Computed values

At the r2SCAN+U level, LiMnP3O9 (space group P2_12_12_1) shows a unit-cell volume of 642.9 Å³, a number of formula units Z of 4 and a volume per atom of 11.48 Å³.

According to SevenNet-0 (machine-learned potential), KLiBi2O6 (space group R3m) has a conventional cell volume (hexagonal axes) of 469.8 Å³ and a number of formula units Z of 3.

According to vdW-DF, TlI3 (space group I4/mmm) has a volume of the conventional unit cell of 366.2 Å³ and a number of atoms in the cell of 8.

At the r2SCAN level, Sc8AsP3Te4 (space group R-3m) shows a cell volume (hexagonal axes, 48 atoms) of 1064 Å³.

At the r2SCAN+rVV10 level, DyAl2PBr6 (space group P3) shows a unit cell volume of 884.1 Å³ and a number of formula units Z of 3.

According to r2SCAN, LaAu3In2 (space group P6_3/mmc) has a volume of the conventional unit cell of 270.7 Å³, a number of atoms in the cell of 12 and a volume per atom of 22.56 Å³.

At the PBEsol level, Be2Si (space group Fm-3m) shows a cell volume of 145.3 Å³, a number of atoms in the cell of 12 and a volume per atom of 12.11 Å³.

According to PET-OMAD-S (machine-learned potential), GaB4As2P2Sb (space group P1) has a volume of the unit cell (Z = 1) of 149.5 Å³.

According to PBE, LiNi6Ge4 (space group R-3m) has a conventional cell volume (hexagonal axes, Z = 3) of 416.1 Å³.

According to PBEsol, LaHg (space group R-3m) has a volume of the unit cell (hexagonal axes) of 169.5 Å³ and a number of atoms in the cell of 6.

At the PET-OMat-S (machine-learned potential) level, LiYSSe (space group R3m) shows a volume of the unit cell (hexagonal axes, 12 atoms) of 261.6 Å³ and a volume per atom of 21.80 Å³.

According to PET-OMAD-S (machine-learned potential), TiNbVN3 (space group C2) has a unit-cell volume of 113.5 Å³, a number of atoms in the cell of 12 and a volume per atom of 9.459 Å³.

According to HSE06+D3(BJ), AuSeCl (space group P-1) has a cell volume V of 153.2 Å³ and a number of formula units Z of 2.

According to r2SCAN+rVV10, CaNd3O4Se2Br (space group Amm2) has a unit cell volume (Z = 2) of 447.0 Å³ and a volume per atom of 20.32 Å³.

According to PBEsol, BaNiSnGe2 (space group I4mm) has a unit-cell volume of 214.0 Å³ and a number of formula units Z of 2.

At the PET-OMat-S (machine-learned potential) level, Au3Sn2In (space group P-6m2) shows a conventional cell volume (6 atoms) of 142.6 Å³.

At the HSE03+SOC level, Mo4CuPt3 (space group Amm2) shows a cell volume of 234.5 Å³ and a number of formula units Z of 2.

At the PBE level, thiospinel Ni2CoS4 (space group Fd-3m) shows a cell volume of 827.7 Å³ and a number of atoms in the cell of 56.

According to rigid-ion Morse (force field), GeSi3O8 (space group P3) has a cell volume of 211.3 Å³ and a number of formula units Z of 1.

At the HSE06 level, BaTcO3 (space group Pm-3m) shows a unit cell volume of 64.85 Å³, a number of formula units Z of 1 and a volume per atom of 12.97 Å³.

At the r2SCAN level, Zn2Si2Bi3P (space group P1) shows a unit cell volume (8 atoms) of 216.5 Å³.

At the r2SCAN level, PbAl2Ti2O8 (space group P-3) shows a unit cell volume (13 atoms) of 200.5 Å³ and a volume per atom of 15.42 Å³.

According to HSE06, K3NaSn2O6 (space group C2/m) has a unit cell volume of 340.1 Å³ and a number of formula units Z of 2.

According to r2SCAN, Hf4IrPd3 (space group Pm) has a unit cell volume (Z = 1) of 147.0 Å³ and a volume per atom of 18.38 Å³.